Calculated properties

## UBiBa2Se6 in P21/c, no. 14
r2SCAN+rVV10 results
avg. Bader charge (Ba): 1.49 e
avg. Bader charge (Bi): 1.22 e
avg. Bader charge (U): 1.97 e
avg. Bader charge (Se): -1.03 e

## Ba(O2)2 (barium superoxide) in C2/c, no. 15
r2SCAN results
avg. Bader charge (Ba): 1.66 e
avg. Bader charge (O): -0.42 e

## Al4Sr9Ba3O16F4 in P422, no. 89
r2SCAN results
avg. Bader charge (Ba): 1.57 e
avg. Bader charge (Sr): 1.60 e
avg. Bader charge (Al): 2.53 e
avg. Bader charge (O): -1.61 e
avg. Bader charge (F): -0.86 e

## Ga2PdBa2 in C2/m, no. 12
r2SCAN results
avg. Bader charge (Ba): 1.12 e
avg. Bader charge (Pd): -1.08 e
avg. Bader charge (Ga): -0.58 e

## Al2Ca3As4 in C2/c, no. 15
r2SCAN results
avg. Bader charge (Ca): 1.45 e
avg. Bader charge (Al): 2.04 e
avg. Bader charge (As): -2.11 e

## InCe3S6 in P21212, no. 18
r2SCAN results
avg. Bader charge (Ce): 1.89 e
avg. Bader charge (In): 1.44 e
avg. Bader charge (S): -1.18 e

## Ga4Bi in Imma
r2SCAN results
avg. Bader charge (Ga): 0.00 e
avg. Bader charge (Bi): 0.01 e

## C15H18O7 in P21, no. 4
r2SCAN+rVV10 results
avg. Bader charge (C): 0.40 e
avg. Bader charge (H): 0.13 e
avg. Bader charge (O): -1.18 e